{"compound": "B2 MgAg", "method": "DFT-PBE", "unit cell volume (Z = 1) [Å³]": 37.10, "volume per atom [Å³]": 18.55}
{"compound": "Cu4Ge9O20", "space_group": "I41/a", "method": "r2SCAN+U", "unit cell volume [Å³]": 1555, "number of formula units Z": 4, "volume per atom [Å³]": 11.78}
{"compound": "cubic Y3InB", "space_group": "Pm-3m, cubic", "method": "DFT-r2SCAN", "unit cell volume (5 atoms) [Å³]": 128.7}
{"compound": "hexagonal ordered W0.75Mo0.25Te2", "space_group": "P-6m2, hexagonal", "method": "rVV10", "unit cell volume [Å³]": 319.2, "number of atoms in the cell": 12, "volume per atom [Å³]": 26.60}